DFT results

With r2SCAN+U, we obtain for Cu2NiO3 (C2/m) a calculated density of 6.65 g cm⁻³ and an energy above the convex hull of competing phases of 66 meV per atom. Calculations on NbWRu2Rh2 (Imm2) with r²SCAN yield a calculated density of 12.58 g cm⁻³, an average nearest-neighbor distance of 2.643 Å, a cell parameter a of 4.979 Å, a unit-cell parameter b of 5.048 Å, a lattice parameter c of 7.194 Å and an average of the 6 shortest interatomic distances from the Rh site of 2.525 Å. With r2SCANh, we obtain for half-Heusler ZrPdPb (F-43m) a magnetization M of 0.0 Bohr magnetons per atom. Calculations on CsTlAgCl3 (P2_1/m) with r2SCAN+rVV10 yield a normalized first moment of the occupied Ag 4d projected density of states about the VBM of -1.95 eV, a per-atom electron population of the occupied Cl(3p) states of 5.6 and a normalized first moment of the occupied Cl 3p projected density of states about the VBM of -1.93 eV. With r2SCAN+rVV10, we obtain for Sr2MnGaSe5 (Cmc2_1) a magnitude of CQ(Ga) of 18.0 MHz and a Ga NQR frequency ν_NQR (highest line) of 9.25 MHz. With r²SCAN, we obtain for Ca10Pt7Ge3 (P6_3/mcm) an avg. Bader charge (Ca) of 1.36 e, an avg. Bader charge (Pt) of -1.69 e and an avg. Bader charge (Ge) of -0.51 e. With GGA-PBEsol, we obtain for Hf3Cu2Ag (Cmm2) a longitudinal wave speed cL in a polycrystal of 4.176 km/s, a speed of sound (shear waves, polycrystal) of 2.192 km/s and an elastic Debye temperature θD of 282.8 K. Measurements on Ag3CuS2 (jalpaite, I41/amd) find a density of 6.82 g/cm³. Calculations on Ag3CuS2 (I41/a) with r²SCAN yield a calculated density of 6.49 g cm⁻³, an energy above the convex hull of competing phases of 13 meV per atom and an energy of cohesion of 3.21 eV/atom. Calculations on InHf4N3 (P6_3/mmc) with r²SCAN yield an unscreened plasma energy of the conduction electrons of 2.85 eV, a lowest bare plasma energy over all polarisations of 2.78 eV, a lowest plasmon energy of 14.95 eV, a −ε′/ε″ (633 nm) of 0.18, a solar absorptance at zero transmittance of 37 % and a VLT (10 nm film) of 18 %. With r2SCAN+rVV10, we obtain for CsNaZnTe2 (C2/c) an avg. Bader charge (Cs) of 0.78 e, an avg. Bader charge (Na) of 0.82 e, an avg. Bader charge (Zn) of 0.59 e and an avg. Bader charge (Te) of -1.10 e. With optB88-vdW, we obtain for the (110) facet of IrIn2 (Fm-3m) (film 8.9 angstroms in thickness) a theoretical energy band gap of 0.0 eV. Calculations on MnPd2Cu (I4/mmm) with r²SCAN yield a logarithmic derivative of the magnetic moment with respect to volume of 0.31 and a hydrostatic bulk modulus of 154 GPa. With r²SCAN, we obtain for Ce6Os2Pb (C2/m) a spin contribution to the total magnetic moment with SOC of 3.93 μB per formula unit. Calculations on MnCo5Al4 (P4/mmm) with r²SCAN yield a μ_0M_s of 0.49 T and a spin polarisation at the Fermi level of 40 %. With r²SCAN, we obtain for Hf3W2Tc4Zn (R3m) (remark: the magnetic order is undecided) a maximum on-site magnetic moment of 0.14 μ_B, a μ_0M_s of 0.01 T and an abs(P(EF)) of 1 %. Calculations on InAlO3 (R-3) with r²SCAN yield a frequency of the strongest Raman-active phonon of 693 cm-1, an area fraction of the most intense Raman line in per cent of 55, a scattering efficiency of the most intense Raman band of 140 ×10⁻⁹ per cm per sr, a total Raman scattering efficiency of 250 ×10⁻⁹ per cm per sr and an average electronic contribution to the dielectric constant of 3.78. With r²SCAN, we obtain for MgHf2Pd3 (P4/mmm) a per-atom electron population of the occupied Hf(5d) states of 2.9, a band center ε_5d − EF of occupied Hf states of -2.94 eV, a per-atom electron population of the occupied Pd(4d) states of 9.3 and a band center ε_4d − EF of occupied Pd states of -3.91 eV. Calculations on Li2CePuF8 (I-4) with r2SCAN+U yield a μ_0M_s of 0.44 T. With r²SCAN, we obtain for CoIr2 (Cm) a ΔHf of 0.0 eV/atom. With r2SCAN with spin–orbit coupling, we obtain for Cs5SbS4Br2 (Amm2) a spin-orbit-induced spin splitting in the valence band of 1 meV and a spin-orbit-induced spin splitting in the conduction band of 1 meV. Calculations on Ca2Pd4AuGa3 (P-4m2) with r²SCAN yield an EFG Vzz (Ca) of 1.60 ×10²¹ V/m², an asymmetry parameter of the electric field gradient at Ca of 0.20, a magnitude of CQ(Ca) of 1.58 MHz and a Ca NQR frequency ν_NQR (highest line) of 0.337 MHz. When SrHfO3 (orthorhombic perovskite, Pnma) is measured, the thermal conductivity is 4.54 W/(m K) (ceramic, 298 K, 91% dense, laser flash). With PET-OMat-S (machine-learned potential), we obtain for SrHfO3 (C2/m) a directionally averaged lattice thermal conductivity κL at 300 K of 5.288 W/(m K) and an average lattice thermal conductivity of the isotopically pure crystal at 300 K of 5.299 W/(m K). Calculations on MgZn3Te4 (P3m1) with r²SCAN yield a V/N of 30 Å^3/atom. With r²SCAN, we obtain for LaCoGeSi2 (I4mm) a V/N of 17 Å^3/atom. Calculations on the neutral aluminum vacancy (VAl) (site 1 of 3) in Ga3Al3PAs5 (Pm) (24-atom host supercell) with r²SCAN yield a mean radial shift ⟨Δr⟩ of the defect's first neighbours (negative if inward) of -0.086 Å and a largest displacement of a host atom of 0.131 Å. Calculations on Rb4RuF6 (R-3c) with r²SCAN yield a V/N of 19 Å^3/atom. With r²SCAN, we obtain for titanium in an interstitial position (Ti(i)) in Si42.86N57.14 glass (EF pinned at the VBM, Ti reservoir: ω-Ti, site-averaged) (remark: the same calculation in HSE06 failed its lab check in oxides; a learned potential made the glass) a defect formation enthalpy in charge state +3 of -2.67 eV, a defect formation enthalpy in charge state +2 of -2.30 eV, a defect formation enthalpy in charge state +1 of -0.82 eV and a defect formation enthalpy in charge state 0 of 0.89 eV. With r²SCAN, we obtain for Ti4InGe7 (I-4m2) an EFG Vzz (In) of -2.41 ×10²¹ V/m², an asymmetry parameter of the electric field gradient at In of 0.00, a magnitude of CQ(In) of 45.0 MHz and an In NQR frequency ν_NQR (highest line) of 7.51 MHz. Calculations on conduction electrons in BaCaZnSb2 (Cmc2_1) with r2SCAN with spin–orbit coupling (remark: The undoped crystal's own electrons and holes change the coefficient by 10 μV/K or more up to 10¹⁸ per cm³ at 300 K, up to 10¹⁹ at 600 K and up to 10¹⁹ at 900 K, and the second set's often at heavier doping and lower temperature too. Those values hang on the gap, and on giving electrons and holes the same relaxation time. r2SCAN usually makes a gap too narrow. HSE06 gives these bands a gap of 0.36 eV) yield a Seebeck coefficient at 600 K and a carrier concentration of 1e+18 cm⁻³ of -95 μV/K, a Seebeck coefficient at 600 K and a carrier concentration of 1e+19 cm⁻³ of -239 μV/K and a Seebeck coefficient at 600 K and a carrier concentration of 1e+20 cm⁻³ of -110 μV/K. Calculations on double perovskite Cs2NaYF6 (gap: HSE06, wavelength: 193, thickness: 500) with r2SCAN+rVV10 yield a theoretical Kane energy at the minimum direct band gap of 8.31 eV. With r²SCAN, we obtain for Y2BiIrO8 (Cmmm) a modulus of rigidity of 67.7 GPa, an elastic modulus (E) of 178 GPa, a Poisson's ratio ν of 0.31, a calculated density of 7.15 g cm⁻³, a hydrostatic bulk modulus of 155 GPa and a universal elastic anisotropy index of 3.0. With r²SCAN, we obtain for CaCr6S8 (R-3) a V/N of 18 Å^3/atom.